{"formula": "Ba₂Bi₂O₅", "sg": "P2₁/m", "xc": "HSE06", "volume of the unit cell [Å³]": 392.4, "number of atoms in the cell": 18, "volume per atom [Å³]": 21.80}
{"formula": "BaAg₂S₂", "sg": "P-3m1", "xc": "SevenNet-0 (machine-learned potential)", "volume of the unit cell (Z = 1) [Å³]": 123.5}
{"formula": "BaCoP", "sg": "Cmce", "xc": "r²SCAN", "volume of the unit cell (Z = 8) [Å³]": 539.8, "volume per atom [Å³]": 22.49}
{"formula": "MgZnAl₄O₈", "sg": "Amm2", "xc": "MACE-MPA-0+D3(BJ) (machine-learned potential)", "volume of the unit cell (28 atoms) [Å³]": 244.0}
{"formula": "Cs₂Ce₂ScS₆", "sg": "C2/m", "xc": "r2SCAN+rVV10", "volume of the unit cell (22 atoms) [Å³]": 682.2}
{"formula": "YNiTe", "sg": "P4/nmm", "xc": "PBE", "volume of the unit cell (6 atoms) [Å³]": 142.0}
{"formula": "In4AlAs4Sb", "sg": "I-4", "xc": "PBE+D3(BJ)", "volume of the unit cell (20 atoms) [Å³]": 566.8, "volume per atom [Å³]": 28.34}
{"formula": "AlTe (aluminum monotelluride)", "sg": "Fmm2", "xc": "vdW-DF-C09", "volume of the unit cell (Z = 8) [Å³]": 496.8, "volume per atom [Å³]": 31.05}
{"formula": "Sr₆N₂BiSb", "sg": "Fm-3m", "xc": "PBEsol", "volume of the unit cell (Z = 4) [Å³]": 1099, "volume per atom [Å³]": 27.49}
{"formula": "KAg₁₁V₄O₁₆", "sg": "Pbca", "xc": "LDA", "volume of the unit cell (Z = 4) [Å³]": 1688, "volume per atom [Å³]": 13.19}
{"formula": "CsNO₃ (cesium nitrate)", "sg": "R3m", "xc": "HSE06", "volume of the unit cell (hexagonal axes) [Å³]": 326.1, "number of formula units Z": 3}
{"formula": "Ta₄MoC₅", "sg": "R-3m", "xc": "PET-MAD-S 1.6 (machine-learned potential)", "volume of the unit cell (hexagonal axes) [Å³]": 328.5, "number of atoms in the cell": 30}